Computed values

r2SCAN run on Sc₅InAl₂ in I4/mcm finished: ρλ figure of merit along the worst transport axis = 36.0 ×10⁻¹⁶ Ω m², transport spin polarization Pt = 16 %
r2SCAN run on Mg₃ZrPd₄ in P4/mmm finished: ρλ figure of merit along the worst transport axis = 16.3 ×10⁻¹⁶ Ω m²